Computed values

rhombohedral Y₂PTe (R3̄m, rhombohedral) / r2SCAN+rVV10 / shear modulus: 51.6 GPa / Young's modulus: 127 GPa / Poisson ratio: 0.23 / density: 5.44 g/cm³ / hydrostatic bulk modulus: 78.8 GPa / universal anisotropy index: 0.79
tetragonal intermetallic Co₂NiRh (I4̄m2, tetragonal) / r2SCAN / shear modulus: 94.4 GPa / Young's modulus: 248 GPa / Poisson ratio: 0.31 / density: 9.92 g/cm³ / hydrostatic bulk modulus: 220 GPa / universal anisotropy index: 1.2
tetragonal scandium bismuth oxide Sc₄Bi₂O (I4/mmm, tetragonal) / r2SCAN+rVV10 / shear modulus: 39 GPa / Young's modulus: 101 GPa
orthorhombic magnesium zinc palladium oxide MgZnPdO₄ (Imma, orthorhombic) / r2SCAN / shear modulus: 66.8 GPa / Young's modulus: 176 GPa / Poisson ratio: 0.32 / density: 5.71 g/cm³ / hydrostatic bulk modulus: 159 GPa / universal anisotropy index: 0.40
Y2NiGa3 (Cm) / r2SCAN / shear modulus: 55.3 GPa / Young's modulus: 137 GPa / Poisson ratio: 0.24 / density: 6.48 g/cm³ / hydrostatic bulk modulus: 87.9 GPa / universal anisotropy index: 0.29
orthorhombic intermetallic W₂Rh₅Ir (Amm2, orthorhombic) / r2SCAN / shear modulus: 157 GPa / Young's modulus: 405 GPa / Poisson ratio: 0.29 / density: 15.8 g/cm³ / hydrostatic bulk modulus: 324 GPa / universal anisotropy index: 0.06
orthorhombic Pr₂NiO₄ (Cmce, orthorhombic) / r2SCAN+U / shear modulus: 73.9 GPa / Young's modulus: 190 GPa / Poisson ratio: 0.29 / density: 7.19 g/cm³ / hydrostatic bulk modulus: 147 GPa / universal anisotropy index: 0.41
monoclinic intermetallic TiPd₂Au₂ (C2/m, monoclinic) / r2SCAN / shear modulus: 58.1 GPa / Young's modulus: 157 GPa / Poisson ratio: 0.35 / density: 13.7 g/cm³ / hydrostatic bulk modulus: 176 GPa / universal anisotropy index: 0.92
monoclinic FeTiO₃F (Pc, monoclinic) / r2SCAN+U / shear modulus: 77 GPa / Young's modulus: 202 GPa
cubic strontium hexafluorogermanate (SrGeF₆) (Fm3̄m, cubic) / r2SCAN / shear modulus: 20.8 GPa / Young's modulus: 55.4 GPa / Poisson ratio: 0.33 / density: 3.06 g/cm³ / hydrostatic bulk modulus: 55.4 GPa / universal anisotropy index: 9.8
trigonal In₂AsTe (P3̄m1, trigonal) / r2SCAN+rVV10 / shear modulus: 17 GPa / Young's modulus: 43 GPa
trigonal barium yttrium molybdenum oxide Ba₃Y₂MoO₉ (P3̄m1, trigonal) / r2SCAN / shear modulus: 71.4 GPa / Young's modulus: 181 GPa / Poisson ratio: 0.27 / density: 5.93 g/cm³ / hydrostatic bulk modulus: 130 GPa / universal anisotropy index: 0.40
monoclinic silver fluoride Ag₂F₃ (C2/c, monoclinic) / r2SCAN / shear modulus: 12.1 GPa / Young's modulus: 33.8 GPa / Poisson ratio: 0.39 / density: 6.20 g/cm³ / hydrostatic bulk modulus: 40.7 GPa / universal anisotropy index: 2.4
cubic silver tantalum telluride Ag₃TaTe₄ (P4̄3m, cubic) / r2SCAN+rVV10 / shear modulus: 10.5 GPa / Young's modulus: 27.3 GPa / Poisson ratio: 0.30 / density: 6.57 g/cm³ / hydrostatic bulk modulus: 22.5 GPa / universal anisotropy index: 0.43
tetragonal strontium nickel copper nitride Sr₂NiCuN (P4/mmm, tetragonal) / r2SCAN / shear modulus: 33.9 GPa / Young's modulus: 86.6 GPa / Poisson ratio: 0.28 / density: 5.09 g/cm³ / hydrostatic bulk modulus: 62.8 GPa
cubic scandium zirconium nitride ScZr₃N₄ (Pm3̄m, cubic) / r2SCAN / shear modulus: 170 GPa / Young's modulus: 418 GPa / Poisson ratio: 0.23 / density: 6.55 g/cm³ / hydrostatic bulk modulus: 254 GPa / universal anisotropy index: 0.12
monoclinic lanthanum nickel technetium oxide La₂NiTcO₆ (P2₁/c, monoclinic) / r2SCAN / shear modulus: 72 GPa / Young's modulus: 190 GPa
monoclinic Zn(TFSI)2 (ZnC₄N₂S₄O₈F₁₂) (P2₁/c, monoclinic) / r2SCAN+rVV10 / shear modulus: 10.7 GPa / Young's modulus: 26.2 GPa / Poisson ratio: 0.22 / density: 2.72 g/cm³ / hydrostatic bulk modulus: 15.4 GPa / universal anisotropy index: 0.68
orthorhombic lanthanum bismuth aluminum oxide LaBiAl₂O₆ (Imm2, orthorhombic) / r2SCAN / shear modulus: 110 GPa / Young's modulus: 271 GPa / Poisson ratio: 0.23 / density: 7.52 g/cm³ / hydrostatic bulk modulus: 165 GPa / universal anisotropy index: 0.68
monoclinic indium gallium oxide In₂Ga₄O₉ (C2/m, monoclinic) / r2SCAN+rVV10 / shear modulus: 67 GPa / Young's modulus: 176 GPa
orthorhombic strontium platinum arsenide SrPtAs₂ (Cmcm, orthorhombic) / r2SCAN / shear modulus: 33.0 GPa / Young's modulus: 87.7 GPa / Poisson ratio: 0.33 / density: 8.13 g/cm³ / hydrostatic bulk modulus: 84.6 GPa / universal anisotropy index: 0.29
monoclinic Lu₂Fe₄GeSiC₂ (Cm, monoclinic) / r2SCAN / shear modulus: 64 GPa / Young's modulus: 165 GPa
Hf2AlB2 (Cmmm) / r2SCAN / shear modulus: 135 GPa / Young's modulus: 321 GPa / Poisson ratio: 0.19 / density: 10.3 g/cm³ / hydrostatic bulk modulus: 173 GPa / universal anisotropy index: 0.70
tetragonal Al₂CTe (I4̄2d, tetragonal) / r2SCAN+rVV10 / shear modulus: 60 GPa / Young's modulus: 148 GPa
tetragonal intermetallic Zr₄Rh (I4/m, tetragonal) / r2SCAN / shear modulus: 42.7 GPa / Young's modulus: 114 GPa / Poisson ratio: 0.33 / density: 7.48 g/cm³ / hydrostatic bulk modulus: 113 GPa / universal anisotropy index: 0.30
monoclinic intermetallic Mg₂Pt₂Zn₃ (C2/m, monoclinic) / r2SCAN / shear modulus: 49.0 GPa / Young's modulus: 129 GPa / Poisson ratio: 0.32 / density: 10 g/cm³ / hydrostatic bulk modulus: 119 GPa / universal anisotropy index: 2.2
monoclinic scandium titanium tungsten silicide Sc₃TiW₆Si₈ (P2₁, monoclinic) / PBEsol / shear modulus: 107 GPa / Young's modulus: 273 GPa
hexagonal manganese chromium nitride MnCrN₂ (P6₃/mmc, hexagonal) / r2SCAN / shear modulus: 129 GPa / Young's modulus: 320 GPa / Poisson ratio: 0.24 / density: 6.30 g/cm³ / hydrostatic bulk modulus: 203 GPa / universal anisotropy index: 0.69
tetragonal niobium molybdenum silicide Nb₂MoSi₂ (P4/mbm, tetragonal) / r2SCAN / shear modulus: 131 GPa / Young's modulus: 327 GPa / Poisson ratio: 0.25 / density: 7.32 g/cm³ / hydrostatic bulk modulus: 216 GPa / universal anisotropy index: 0.18
monoclinic copper iron indium oxide CuFeInO₄ (P2/m, monoclinic) / r2SCAN+U+rVV10 / shear modulus: 53 GPa / Young's modulus: 145 GPa
Zr5GeSb3 (P63/mcm) / PBEsol / shear modulus: 75 GPa / Young's modulus: 188 GPa
hexagonal lithium beryllium antimonide LiBeSb (P6₃mc, hexagonal) / r2SCAN+rVV10 / shear modulus: 54 GPa / Young's modulus: 125 GPa